CaBiIn2O6 (space group R3) by r2SCAN -> calcium electric field gradient (V_zz) 2.20 ×10²¹ V/m², (V_xx − V_yy)/V_zz at the Ca site 0.00, Ca quadrupolar coupling constant C_Q (absolute value) 2.17 MHz, max. NQR freq. (Ca) 0.464 MHz, bismuth electric field gradient (V_zz) -3.29 ×10²¹ V/m², (V_xx − V_yy)/V_zz at the Bi site 0.00
Rb2LiGdF6 (space group Fm-3m, #225) by r2SCAN -> rubidium electric field gradient (V_zz) 0.00 ×10²¹ V/m², lithium electric field gradient (V_zz) 0.00 ×10²¹ V/m², gadolinium electric field gradient (V_zz) 0.00 ×10²¹ V/m², fluorine electric field gradient (V_zz) 1.06 ×10²¹ V/m², (V_xx − V_yy)/V_zz at the F site 0.00
C6H4N2Se (space group P2_1/c, #14) by r2SCAN+rVV10 -> selenium electric field gradient (V_zz) -64.1 ×10²¹ V/m², (V_xx − V_yy)/V_zz at the Se site 0.70
CoFeCl4 (space group P-42c) by r2SCAN+U+rVV10 -> cobalt electric field gradient (V_zz) -0.63 ×10²¹ V/m², (V_xx − V_yy)/V_zz at the Co site 0.00, Co quadrupolar coupling constant C_Q (absolute value) 6.41 MHz, max. NQR freq. (Co) 1.37 MHz, iron electric field gradient (V_zz) 18.2 ×10²¹ V/m², (V_xx − V_yy)/V_zz at the Fe site 0.51
Zr12AgAl3 (space group P4/mmm, #123) by r2SCAN -> silver electric field gradient (V_zz) 0.31 ×10²¹ V/m², (V_xx − V_yy)/V_zz at the Ag site 0.00
NbSeCl (space group R3m, #160) by r2SCAN+rVV10 -> chlorine electric field gradient (V_zz) 0.102 ×10²¹ V/m², (V_xx − V_yy)/V_zz at the Cl site 0.00, Cl quadrupolar coupling constant C_Q (absolute value) 0.201 MHz, max. NQR freq. (Cl) 0.100 MHz
Ba2LaAg2TaO8 (space group P4/mmm, #123) by r2SCAN -> lanthanum electric field gradient (V_zz) -1.94 ×10²¹ V/m², (V_xx − V_yy)/V_zz at the La site 0.00, La quadrupolar coupling constant C_Q (absolute value) 9.65 MHz, max. NQR freq. (La) 2.07 MHz, tantalum electric field gradient (V_zz) -53.3 ×10²¹ V/m², (V_xx − V_yy)/V_zz at the Ta site 0.00
Sc2MgZrRh4 (space group R-3m, #166) by r2SCAN -> scandium electric field gradient (V_zz) 0.22 ×10²¹ V/m², (V_xx − V_yy)/V_zz at the Sc site 0.00, Sc quadrupolar coupling constant C_Q (absolute value) 1.16 MHz, max. NQR freq. (Sc) 0.249 MHz, magnesium electric field gradient (V_zz) 0.06 ×10²¹ V/m², (V_xx − V_yy)/V_zz at the Mg site 0.00
Hf8Zn2C3N3 (space group P-3m1, #164) by r2SCAN -> zinc electric field gradient (V_zz) -11.3 ×10²¹ V/m², (V_xx − V_yy)/V_zz at the Zn site 0.00, Zn quadrupolar coupling constant C_Q (absolute value) 33.3 MHz, max. NQR freq. (Zn) 10.0 MHz
CuCrF6 (space group P-1, #2) by r2SCAN+U -> copper electric field gradient (V_zz) 25.8 ×10²¹ V/m², (V_xx − V_yy)/V_zz at the Cu site 0.49, Cu quadrupolar coupling constant C_Q (absolute value) 137 MHz, max. NQR freq. (Cu) 71.4 MHz, chromium electric field gradient (V_zz) -8.28 ×10²¹ V/m², (V_xx − V_yy)/V_zz at the Cr site 0.34
Ni3PtO (space group Pm-3m, #221) by r2SCAN -> nickel electric field gradient (V_zz) 8.18 ×10²¹ V/m², (V_xx − V_yy)/V_zz at the Ni site 0.00, Ni quadrupolar coupling constant C_Q (absolute value) 32.0 MHz, max. NQR freq. (Ni) 16.0 MHz, oxygen electric field gradient (V_zz) 0.10 ×10²¹ V/m², (V_xx − V_yy)/V_zz at the O site 0.00
LaGeS3 (space group P21/c) by r2SCAN -> lanthanum electric field gradient (V_zz) -6.80 ×10²¹ V/m², (V_xx − V_yy)/V_zz at the La site 0.43, La quadrupolar coupling constant C_Q (absolute value) 33.9 MHz, max. NQR freq. (La) 7.12 MHz, germanium electric field gradient (V_zz) -6.09 ×10²¹ V/m², (V_xx − V_yy)/V_zz at the Ge site 0.55